Simulation summary

Task: estimate the GGA-PBEsol result for PdCo5Fe (space group R3m, no. 160) (-1.6% uniaxial strain along [11-20]).
Answer: mean transverse strain 0.490 %